Simulation summary

When AgMg3Cl8 in C2/m, no. 12 is calculated with HSE06 hybrid DFT, the calculated Eg (1L) is 1.45 eV.